First-principles data

Within r²SCAN and r²SCAN+rVV10, Ca$_3$TeS$_2$ [P-3m1] is found to have an electronic dielectric constant of 5.21, an ionic dielectric constant of 6.03, an optical refractive index of 2.28, a linear birefringence of 0.038, a sub-gap reflectivity R of 0.153 and an electronic polarizability volume of 21.5 Å³ per formula unit.

Ba4OS3 [Pmm2] was studied in HSE06, where its electronic dielectric constant equals 4.16, its optical refractive index equals 2.04, its linear birefringence equals 0.005, its sub-gap reflectivity R equals 0.117 and its electronic polarizability volume equals 29.5 Å³ per formula unit.

tetragonal WO$_3$ [P4/ncc] was studied in r2SCAN (remark: has imaginary modes), where its electronic dielectric constant equals 5.90, its optical refractive index equals 2.43, its linear birefringence equals 0.504, its sub-gap reflectivity R equals 0.174, its electronic polarizability volume equals 8.02 Å³ per formula unit and its highest LO frequency of the IR-active modes equals 1039 cm⁻¹. In the lab, WO3 (P21/c) shows an electronic permittivity of 5 (300 K), a refractive index of 2.5 (single crystal, 298 K, mean of principal indices, modified Chaulnes method) and a size of the birefringence of 0.42 (single crystal, 298 K, maximum birefringence, modified Chaulnes method).

Within r2SCAN, CaBe(PO4)F [P21/c] is found to have an electronic dielectric constant of 2.57, an ionic dielectric constant of 4.40, an optical refractive index of 1.60, a linear birefringence of 0.029, a sub-gap reflectivity R of 0.054 and an electronic polarizability volume of 7.24 Å³ per formula unit. In experiments on CaBe(PO4)F (P21/c), the refractive index is 1.589 (herderite, at 589 nm, greatest principal value).